[r2SCAN] NbCoB in No. 11: distance to the convex hull = 30 meV per atom, energy of cohesion = 6.32 eV/atom, density of states at the Fermi level = 0.41 per eV per atom, γ_band = 2.91 mJ/(mol K²), density = 8.24 g/cm^3